Calculated properties

At the r²SCAN level, CoSbS (P2$_{1}$3, no. 198) shows a highest thickness-shear piezoelectric coupling K² of 0.0 %, a highest transverse thin-film piezoelectric coefficient e$_{31}$,f of 0.11 C m⁻² and a maximum harvesting FOM (e$_{31}$,f)²/(ε_0ε_r) of 0.05 GPa.